{"compound": "LaCo3SiB", "space_group": "P6/mmm", "method": "r2SCAN + SOC", "orbital magnetic moment of cobalt with spins along c [μ_B]": 0.004}
{"compound": "tetragonal La₂FeCo₃Si₄", "space_group": "P4̄m2", "method": "r2SCAN + SOC", "m_orb(Fe) for M ∥ [110] [μ_B]": 0.064}
{"compound": "tetragonal Lu₂FeGa₈", "space_group": "P4/mmm", "method": "r2SCAN + SOC", "μ_orb of Fe (spins ∥ a) [μ_B]": 0.067}
{"compound": "rhombohedral PdV₄Te₈", "space_group": "R3̄m", "method": "r2SCAN + SOC", "orbital magnetic moment of palladium with spins along c [μ_B]": 0.050}
{"compound": "CrSnO4", "space_group": "C2/m", "method": "r2SCAN + SOC", "mL(Cr) with the spin axis along [0.40 0 1] [μ_B]": -0.038}
{"compound": "BaMn2(P2O7)2", "space_group": "P-1", "method": "r2SCAN + SOC", "mL(Mn) with the spin axis along [0.57 0.29 1] [μ_B]": -0.027}
{"compound": "cubic ordered V₃Ge₀.₅Si₀.₅", "space_group": "Pm3̄", "method": "r2SCAN + SOC", "μ_orb of V (spins ∥ a) [μ_B]": -0.003}
{"compound": "rhombohedral LiCa₃RuO₆", "space_group": "R3̄c", "method": "r2SCAN + SOC", "orbital magnetic moment of oxygen with spins along c [μ_B]": 0.003, "μ_orb of O (spins ∥ a) [μ_B]": 0.003}
{"compound": "monoclinic Na₃VBr₆", "space_group": "C2", "method": "r2SCAN + SOC", "V orbital magnetic moment (spin quantization axis along b) [μ_B]": -0.031}
{"compound": "trigonal AgCrMo₂O₈", "space_group": "P3̄m1", "method": "r2SCAN + SOC", "mL(Cr) with the spin axis along [−0.01 −0.02 1] [μ_B]": -0.037, "μ_orb of Cr (spins ∥ a) [μ_B]": -0.032}
{"compound": "cubic Rh₂MnPb", "space_group": "Fm3̄m", "method": "r2SCAN + SOC", "μ_orb of Rh (spins ∥ a) [μ_B]": 0.024, "μ_orb of Mn (spins ∥ a) [μ_B]": 0.020}
{"compound": "cubic Fe₃Al (triiron aluminide)", "space_group": "Fm3̄m", "method": "r2SCAN + SOC", "μ_orb of Al (spins ∥ a) [μ_B]": 0.005}
{"compound": "hexagonal TiFeGe", "space_group": "P6̄2m", "method": "r2SCAN + SOC", "m_orb(Ti) for M ∥ [120] [μ_B]": 0.000}
{"compound": "tetragonal V₂Co₂Ir₂ZnAl", "space_group": "P4̄m2", "method": "r2SCAN + SOC", "μ_orb of Ir (spins ∥ a) [μ_B]": 0.006}
{"compound": "orthorhombic Sc₂Co₃", "space_group": "Immm", "method": "r2SCAN + SOC", "Sc orbital magnetic moment (spin quantization axis along b) [μ_B]": -0.001}
{"compound": "rhombohedral Y₂FeIr₃", "space_group": "R3̄m", "method": "r2SCAN + SOC", "mL(Fe) with the spin axis along [0.50 1 −0.20] [μ_B]": 0.106, "mL(Ir) with the spin axis along [0.50 1 −0.20] [μ_B]": 0.018, "μ_orb of Fe (spins ∥ a) [μ_B]": 0.103, "μ_orb of Ir (spins ∥ a) [μ_B]": 0.029}
{"compound": "η-Mo₃Fe₃N", "method": "r2SCAN + SOC", "μ_orb of Mo (spins ∥ a) [μ_B]": 0.006}
{"compound": "tetragonal ScNiPt₂", "space_group": "P4/mmm", "method": "r2SCAN + SOC", "μ_orb of Pt (spins ∥ a) [μ_B]": 0.030}
{"compound": "tetragonal Sc₃ZrCo₄", "space_group": "P4/mmm", "method": "r2SCAN + SOC", "orbital magnetic moment of cobalt with spins along c [μ_B]": 0.039, "μ_orb of Co (spins ∥ a) [μ_B]": 0.039}
{"compound": "CrMn2Ir", "space_group": "P4/mmm", "method": "r2SCAN + SOC", "orbital magnetic moment of chromium with spins along c [μ_B]": 0.013, "m_orb(Cr) for M ∥ [110] [μ_B]": -0.007}
{"compound": "rhombohedral Mn₄TiS₈", "space_group": "R3̄m", "method": "r2SCAN + SOC", "orbital magnetic moment of titanium with spins along c [μ_B]": -0.008, "μ_orb of Ti (spins ∥ a) [μ_B]": -0.011}
{"compound": "tetragonal ZrCrIn₅", "space_group": "P4/mmm", "method": "r2SCAN + SOC", "orbital magnetic moment of chromium with spins along c [μ_B]": -0.033}
{"compound": "hexagonal Hf₆CrAl₂", "space_group": "P6̄2m", "method": "r2SCAN + SOC", "m_orb(Cr) for M ∥ [210] [μ_B]": -0.095, "Cr orbital magnetic moment (spin quantization axis along b) [μ_B]": -0.094}
{"compound": "ScNi7", "space_group": "P-6m2", "method": "r2SCAN + SOC", "orbital magnetic moment of scandium with spins along c [μ_B]": -0.003, "μ_orb of Sc (spins ∥ a) [μ_B]": -0.003}